With r2SCAN, for the best-conducting or the mean polarisation, we obtain for tetragonal Rh2BaB2 [#139] (remark: above a zero of ε1 at 1.28 eV that is too damped to count) an energy of the lowest plasmon for the best-conducting or the mean polarisation of 12.09 eV.
With r2SCAN, for the best-conducting or the mean polarisation, we obtain for α-AlLuB4 (remark: above a zero of ε1 at 3.90 eV that is too damped to count) an energy of the lowest plasmon for the best-conducting or the mean polarisation of 20.36 eV.
With PBEsol, for the best-conducting or the mean polarisation, we obtain for tetragonal Sn2AlPt2 [#115] (wavelength: 633, thickness: 10) an energy of the lowest plasmon for the best-conducting or the mean polarisation of 7.26 eV.
With r2SCAN, for the best-conducting or the mean polarisation, we obtain for trigonal In4ZnPd6Li [#164] (remark: above a zero of ε1 at 2.67 eV that is too damped to count) an energy of the lowest plasmon for the best-conducting or the mean polarisation of 11.79 eV.
With r2SCAN, for the best-conducting or the mean polarisation, we obtain for tetragonal Ni2Lu3B2N3 [#139] an energy of the lowest plasmon for the best-conducting or the mean polarisation of 19.14 eV.
Calculations on tetragonal AcTeSe [#129] with r2SCAN, for the best-conducting or the mean polarisation yield an energy of the lowest plasmon for the best-conducting or the mean polarisation of 2.26 eV.
With PBEsol, for the best-conducting or the mean polarisation, we obtain for tetragonal BeNiBaP2 [#119] (wavelength: 800, thickness: 10) (remark: above a zero of ε1 at 1.76 eV that is too damped to count) an energy of the lowest plasmon for the best-conducting or the mean polarisation of 13.08 eV.
With r2SCAN, for the best-conducting or the mean polarisation, we obtain for Li2B [Cmcm] an energy of the lowest plasmon for the best-conducting or the mean polarisation of 7.36 eV.
Calculations on tetragonal Tl2Pd2Sr [#139] (wavelength: 633, thickness: 10) with PBEsol, for the best-conducting or the mean polarisation yield an energy of the lowest plasmon for the best-conducting or the mean polarisation of 9.64 eV.
With r2SCAN+rVV10, for the best-conducting or the mean polarisation, we obtain for BaCd2Ge2 [I4/mmm] an energy of the lowest plasmon for the best-conducting or the mean polarisation of 11.27 eV.
Calculations on cubic CuCoZr2 [#225] with r2SCAN, for the best-conducting or the mean polarisation yield an energy of the lowest plasmon for the best-conducting or the mean polarisation of 14.54 eV.
With r2SCAN, for the best-conducting or the mean polarisation, we obtain for hexagonal InMg3 [#194] an energy of the lowest plasmon for the best-conducting or the mean polarisation of 11.55 eV.
Calculations on hexagonal PtAsS [#187] with r2SCAN, for the best-conducting or the mean polarisation yield an energy of the lowest plasmon for the best-conducting or the mean polarisation of 0.94 eV.
Calculations on orthorhombic Tl2HgSr [#63] with r2SCAN, for the best-conducting or the mean polarisation yield an energy of the lowest plasmon for the best-conducting or the mean polarisation of 9.51 eV.
With r2SCAN, for the best-conducting or the mean polarisation, we obtain for MgNi2Sb [Fm-3m] an energy of the lowest plasmon for the best-conducting or the mean polarisation of 1.29 eV.
Calculations on monoclinic Y6Se5 [#12] (wavelength: 633, thickness: 10) with PBEsol, for the best-conducting or the mean polarisation yield an energy of the lowest plasmon for the best-conducting or the mean polarisation of 15.00 eV.
With r2SCAN, for the best-conducting or the mean polarisation, we obtain for hexagonal Nb2Sb3S4F [#187] an energy of the lowest plasmon for the best-conducting or the mean polarisation of 4.23 eV.
Calculations on LuRh3B [Pm-3m] with r2SCAN+rVV10, for the best-conducting or the mean polarisation yield an energy of the lowest plasmon for the best-conducting or the mean polarisation of 7.76 eV.
With r2SCAN, for the best-conducting or the mean polarisation, we obtain for trigonal Ta2TiS6 [#162] an energy of the lowest plasmon for the best-conducting or the mean polarisation of 21.28 eV.
Calculations on rock-salt ScSb [Fm-3m] with r2SCAN, for the best-conducting or the mean polarisation (remark: above a zero of ε1 at 0.58 eV that is too damped to count) yield an energy of the lowest plasmon for the best-conducting or the mean polarisation of 6.99 eV.
With PBEsol, for the best-conducting or the mean polarisation, we obtain for orthorhombic In2Mg2Li [#63] (wavelength: 300, thickness: 10) an energy of the lowest plasmon for the best-conducting or the mean polarisation of 11.12 eV.
Calculations on Y2C [R-3m] (wavelength: 633, thickness: 10) with PBEsol, for the best-conducting or the mean polarisation yield an energy of the lowest plasmon for the best-conducting or the mean polarisation of 8.21 eV.
With r2SCAN, for the best-conducting or the mean polarisation, we obtain for cubic SnCdPt [#216] (remark: above a zero of ε1 at 2.57 eV that is too damped to count) an energy of the lowest plasmon for the best-conducting or the mean polarisation of 12.84 eV.
With PBE, for the best-conducting or the mean polarisation, we obtain for tetragonal Au2Ag2Ba3Li2 [#139] (wavelength: 530, thickness: 10) an energy of the lowest plasmon for the best-conducting or the mean polarisation of 8.83 eV.
With r2SCAN, for the best-conducting or the mean polarisation, we obtain for tetragonal Pd2MgY2 [#127] an energy of the lowest plasmon for the best-conducting or the mean polarisation of 11.10 eV.
Calculations on tetragonal GaMg2Li [#139] with r2SCAN, for the best-conducting or the mean polarisation yield an energy of the lowest plasmon for the best-conducting or the mean polarisation of 12.21 eV.
With r2SCAN, for the best-conducting or the mean polarisation, we obtain for Chevrel-type Mo6CdSe8 (remark: above a zero of ε1 at 0.40 eV that is too damped to count) an energy of the lowest plasmon for the best-conducting or the mean polarisation of 21.69 eV.
With r2SCAN+rVV10, for the best-conducting or the mean polarisation, we obtain for orthorhombic TiBF [#63] an energy of the lowest plasmon for the best-conducting or the mean polarisation of 11.99 eV.
Calculations on tetragonal Cd3Li [#139] (wavelength: 300, thickness: 10) with PBEsol, for the best-conducting or the mean polarisation yield an energy of the lowest plasmon for the best-conducting or the mean polarisation of 8.12 eV.
With r2SCAN, for the best-conducting or the mean polarisation, we obtain for MoSi [P4/nmm] (remark: above a zero of ε1 at 0.91 eV that is too damped to count) an energy of the lowest plasmon for the best-conducting or the mean polarisation of 22.69 eV.
Calculations on hexagonal Ta2HfGaN2 [#194] with r2SCAN, for the best-conducting or the mean polarisation yield an energy of the lowest plasmon for the best-conducting or the mean polarisation of 19.54 eV.
With r2SCAN+rVV10, for the best-conducting or the mean polarisation, we obtain for Mg2Pt3CuBi3 [P3m1] (remark: above a zero of ε1 at 2.07 eV that is too damped to count) an energy of the lowest plasmon for the best-conducting or the mean polarisation of 14.07 eV.